MoS2Se2W (space group P-6m2)
functional: r2SCAN+rVV10
EFG V_zz (W): -18.9 ×10²¹ V/m²
asymmetry parameter of the electric field gradient at W: 0.00
EFG V_zz (Mo): -5.92 ×10²¹ V/m²
asymmetry parameter of the electric field gradient at Mo: 0.00
magnitude of the Mo quadrupole coupling constant: 3.15 MHz
highest-frequency Mo NQR line: 0.945 MHz

Sc3Ag2Zn intermetallic (space group P4/mmm)
functional: r2SCAN
EFG V_zz (Ag): -0.70 ×10²¹ V/m²
asymmetry parameter of the electric field gradient at Ag: 0.00
EFG V_zz (Zn): 0.27 ×10²¹ V/m²
asymmetry parameter of the electric field gradient at Zn: 0.00
magnitude of the Zn quadrupole coupling constant: 0.797 MHz
highest-frequency Zn NQR line: 0.239 MHz

Br5Ca3Cl (space group Cmmm)
functional: r2SCAN+rVV10
EFG V_zz (Cl): -4.82 ×10²¹ V/m²
asymmetry parameter of the electric field gradient at Cl: 0.20
magnitude of the Cl quadrupole coupling constant: 9.52 MHz
highest-frequency Cl NQR line: 4.79 MHz

magnesium cadmium zinc oxide MgCd2ZnO4 (space group Imma)
functional: r2SCAN
EFG V_zz (Mg): -0.60 ×10²¹ V/m²
asymmetry parameter of the electric field gradient at Mg: 0.03
magnitude of the Mg quadrupole coupling constant: 2.89 MHz
highest-frequency Mg NQR line: 0.867 MHz
EFG V_zz (Zn): -1.79 ×10²¹ V/m²
asymmetry parameter of the electric field gradient at Zn: 0.30

SbN2Se2 (space group C2/m)
functional: r2SCAN+rVV10
EFG V_zz (Sb): 2.01 ×10²¹ V/m²
asymmetry parameter of the electric field gradient at Sb: 0.08
magnitude of the Sb quadrupole coupling constant: 26.4 MHz
highest-frequency Sb NQR line: 7.90 MHz
EFG V_zz (N): -11.4 ×10²¹ V/m²
asymmetry parameter of the electric field gradient at N: 0.01

C16H14N2O6S2 (space group P21/c)
functional: r2SCAN+rVV10
EFG V_zz (N): -8.07 ×10²¹ V/m²
asymmetry parameter of the electric field gradient at N: 0.41
magnitude of the N quadrupole coupling constant: 3.99 MHz
highest-frequency N NQR line: 3.39 MHz
EFG V_zz (S): 6.29 ×10²¹ V/m²
asymmetry parameter of the electric field gradient at S: 0.16

cesium thallium cadmium bromide CsTlCdBr4 (space group P21/m)
functional: r2SCAN+rVV10
EFG V_zz (Cd): -3.20 ×10²¹ V/m²
asymmetry parameter of the electric field gradient at Cd: 0.42

cobalt palladium tin selenide Co2PdSn4Se12 (space group C2/m)
functional: r2SCAN+rVV10
EFG V_zz (Co): 9.17 ×10²¹ V/m²
asymmetry parameter of the electric field gradient at Co: 0.26
magnitude of the Co quadrupole coupling constant: 93.2 MHz
highest-frequency Co NQR line: 19.8 MHz

potassium indium plutonium bromide K2InPuBr6 (space group P21/c)
functional: r2SCAN+U
EFG V_zz (K): 0.91 ×10²¹ V/m²
asymmetry parameter of the electric field gradient at K: 0.80
magnitude of the K quadrupole coupling constant: 1.33 MHz
highest-frequency K NQR line: 0.731 MHz
EFG V_zz (In): -1.40 ×10²¹ V/m²
asymmetry parameter of the electric field gradient at In: 0.36

iron niobium fluoride FeNbF6 (space group P-1)
functional: r2SCAN+U
EFG V_zz (Fe): 17.8 ×10²¹ V/m²
asymmetry parameter of the electric field gradient at Fe: 0.03
EFG V_zz (Nb): 12.0 ×10²¹ V/m²
asymmetry parameter of the electric field gradient at Nb: 0.54
magnitude of the Nb quadrupole coupling constant: 93.0 MHz
highest-frequency Nb NQR line: 15.1 MHz

lanthanum yttrium rhodium germanide LaYRh4Ge4 (space group P4/mmm)
functional: r2SCAN
EFG V_zz (La): -7.20 ×10²¹ V/m²
asymmetry parameter of the electric field gradient at La: 0.00
magnitude of the La quadrupole coupling constant: 35.9 MHz
highest-frequency La NQR line: 7.68 MHz
EFG V_zz (Y): -3.19 ×10²¹ V/m²
asymmetry parameter of the electric field gradient at Y: 0.00

CaClHS (space group C2/m)
functional: r2SCAN+rVV10
EFG V_zz (Cl): -1.43 ×10²¹ V/m²
asymmetry parameter of the electric field gradient at Cl: 0.87
magnitude of the Cl quadrupole coupling constant: 2.82 MHz
highest-frequency Cl NQR line: 1.58 MHz

Rb2CaEuBi2 intermetallic (space group P-4m2)
functional: r2SCAN+rVV10
EFG V_zz (Bi): -15.5 ×10²¹ V/m²
asymmetry parameter of the electric field gradient at Bi: 0.34
magnitude of the Bi quadrupole coupling constant: 158 MHz
highest-frequency Bi NQR line: 26.2 MHz

calcium bismuth oxide CaBi2O4 (space group C2/m)
functional: r2SCAN+rVV10
EFG V_zz (Ca): 4.83 ×10²¹ V/m²
asymmetry parameter of the electric field gradient at Ca: 0.74
magnitude of the Ca quadrupole coupling constant: 4.76 MHz
highest-frequency Ca NQR line: 0.960 MHz
EFG V_zz (Bi): -55.0 ×10²¹ V/m²
asymmetry parameter of the electric field gradient at Bi: 0.31

ZrNiRhCu intermetallic (space group Pmmm)
functional: r2SCAN
EFG V_zz (Zr): -0.38 ×10²¹ V/m²
asymmetry parameter of the electric field gradient at Zr: 0.16
magnitude of the Zr quadrupole coupling constant: 1.61 MHz
highest-frequency Zr NQR line: 0.481 MHz
EFG V_zz (Ni): -3.62 ×10²¹ V/m²
asymmetry parameter of the electric field gradient at Ni: 0.92

Ta4MoMn intermetallic (space group P4/mmm)
functional: r2SCAN
EFG V_zz (Mo): 2.70 ×10²¹ V/m²
asymmetry parameter of the electric field gradient at Mo: 0.00
magnitude of the Mo quadrupole coupling constant: 1.43 MHz
highest-frequency Mo NQR line: 0.430 MHz
EFG V_zz (Mn): -2.12 ×10²¹ V/m²
asymmetry parameter of the electric field gradient at Mn: 0.00

CdIn2Te3Se (space group P1)
functional: r2SCAN+rVV10
EFG V_zz (Cd): 0.90 ×10²¹ V/m²
asymmetry parameter of the electric field gradient at Cd: 0.88
EFG V_zz (Se): -16.1 ×10²¹ V/m²
asymmetry parameter of the electric field gradient at Se: 0.59

potassium tin vanadium selenide KSnVSe4 (space group Pm)
functional: r2SCAN+rVV10
EFG V_zz (K): -2.02 ×10²¹ V/m²
asymmetry parameter of the electric field gradient at K: 0.67
magnitude of the K quadrupole coupling constant: 2.94 MHz
highest-frequency K NQR line: 1.57 MHz
EFG V_zz (Sn): 2.16 ×10²¹ V/m²
asymmetry parameter of the electric field gradient at Sn: 0.20

calcium scandium platinum silicide Ca2ScPt4Si3 (space group P-4m2)
functional: r2SCAN
EFG V_zz (Ca): 1.56 ×10²¹ V/m²
asymmetry parameter of the electric field gradient at Ca: 0.29
magnitude of the Ca quadrupole coupling constant: 1.54 MHz
highest-frequency Ca NQR line: 0.327 MHz
EFG V_zz (Sc): 2.30 ×10²¹ V/m²
asymmetry parameter of the electric field gradient at Sc: 0.00

zinc manganese ruthenium oxide ZnMnRuO6 (space group P42nm)
functional: r2SCAN+U
EFG V_zz (Zn): -0.89 ×10²¹ V/m²
asymmetry parameter of the electric field gradient at Zn: 0.53
magnitude of the Zn quadrupole coupling constant: 2.62 MHz
highest-frequency Zn NQR line: 0.750 MHz
EFG V_zz (Mn): 2.06 ×10²¹ V/m²
asymmetry parameter of the electric field gradient at Mn: 0.67

AsO3Rb3S (space group P21/m)
functional: r2SCAN
EFG V_zz (As): 5.68 ×10²¹ V/m²
asymmetry parameter of the electric field gradient at As: 0.23
magnitude of the As quadrupole coupling constant: 42.7 MHz
highest-frequency As NQR line: 21.6 MHz
EFG V_zz (S): 17.8 ×10²¹ V/m²
asymmetry parameter of the electric field gradient at S: 0.02

Cs2LiVCl6 (space group P-3m1)
functional: r2SCAN+U+rVV10
EFG V_zz (Cs): 3.31 ×10²¹ V/m²
asymmetry parameter of the electric field gradient at Cs: 0.29
magnitude of the Cs quadrupole coupling constant: 0.275 MHz
highest-frequency Cs NQR line: 0.058 MHz
EFG V_zz (Li): 0.039 ×10²¹ V/m²
asymmetry parameter of the electric field gradient at Li: 0.00

BaAgZn2 intermetallic (space group Cmcm)
functional: r2SCAN
EFG V_zz (Zn): 3.94 ×10²¹ V/m²
asymmetry parameter of the electric field gradient at Zn: 0.27
magnitude of the Zn quadrupole coupling constant: 11.6 MHz
highest-frequency Zn NQR line: 3.44 MHz

Ba3S2Se (space group P-3m1)
functional: r2SCAN+rVV10
EFG V_zz (Se): 0.95 ×10²¹ V/m²
asymmetry parameter of the electric field gradient at Se: 0.00
EFG V_zz (S): -0.187 ×10²¹ V/m²
asymmetry parameter of the electric field gradient at S: 0.00
magnitude of the S quadrupole coupling constant: 0.314 MHz
highest-frequency S NQR line: 0.157 MHz

magnesium scandium chloride Mg2ScCl6 (space group P-1)
functional: r2SCAN+rVV10
EFG V_zz (Sc): -2.67 ×10²¹ V/m²
asymmetry parameter of the electric field gradient at Sc: 0.83
magnitude of the Sc quadrupole coupling constant: 14.2 MHz
highest-frequency Sc NQR line: 2.82 MHz

α-magnesium orthogermanate
functional: r2SCAN
EFG V_zz (Ge): -5.06 ×10²¹ V/m²
asymmetry parameter of the electric field gradient at Ge: 0.82
magnitude of the Ge quadrupole coupling constant: 24.0 MHz
highest-frequency Ge NQR line: 3.77 MHz

La2ScPd4Sn3 intermetallic (space group P-4m2)
functional: r2SCAN
EFG V_zz (La): 5.74 ×10²¹ V/m²
asymmetry parameter of the electric field gradient at La: 0.14
magnitude of the La quadrupole coupling constant: 28.6 MHz
highest-frequency La NQR line: 6.11 MHz
EFG V_zz (Sc): 4.14 ×10²¹ V/m²
asymmetry parameter of the electric field gradient at Sc: 0.00

Ba8IrAg2 intermetallic (space group C2/m)
functional: r2SCAN+rVV10
EFG V_zz (Ag): 6.88 ×10²¹ V/m²
asymmetry parameter of the electric field gradient at Ag: 0.02

thallium indium gallium telluride Tl2InGaTe4 (space group I-42m)
functional: r2SCAN+rVV10
EFG V_zz (Ga): -0.141 ×10²¹ V/m²
asymmetry parameter of the electric field gradient at Ga: 0.00
magnitude of the Ga quadrupole coupling constant: 0.583 MHz
highest-frequency Ga NQR line: 0.292 MHz
EFG V_zz (Te): -27.9 ×10²¹ V/m²
asymmetry parameter of the electric field gradient at Te: 0.59

magnesium manganese fluoride MgMn3F8 (space group Pm-3m)
functional: r2SCAN+U
EFG V_zz (Mg): 0.00 ×10²¹ V/m²
EFG V_zz (Mn): 0.62 ×10²¹ V/m²
asymmetry parameter of the electric field gradient at Mn: 0.00
magnitude of the Mn quadrupole coupling constant: 4.93 MHz
highest-frequency Mn NQR line: 1.48 MHz
EFG V_zz (F): 0.14 ×10²¹ V/m²

manganese rhodium sulfide MnRhS4 (space group P21/c)
functional: r2SCAN
EFG V_zz (Mn): -3.37 ×10²¹ V/m²
asymmetry parameter of the electric field gradient at Mn: 0.53
magnitude of the Mn quadrupole coupling constant: 26.9 MHz
highest-frequency Mn NQR line: 7.67 MHz
EFG V_zz (Rh): -4.71 ×10²¹ V/m²
asymmetry parameter of the electric field gradient at Rh: 0.26

LaAu2GaAl intermetallic (space group P4/nmm)
functional: r2SCAN
EFG V_zz (La): 5.21 ×10²¹ V/m²
asymmetry parameter of the electric field gradient at La: 0.00
magnitude of the La quadrupole coupling constant: 25.9 MHz
highest-frequency La NQR line: 5.56 MHz
EFG V_zz (Ga): 0.50 ×10²¹ V/m²
asymmetry parameter of the electric field gradient at Ga: 0.00